- Cs3CeAc2Te6 (space group C2/m): r2SCAN+rVV10 total magnetic moment 1.00 μB per formula unit
- Cs3FeO4 (space group Cmm2, orthorhombic): r2SCAN+U (remark: the magnetic order is undecided) total magnetic moment 3.00 μB per formula unit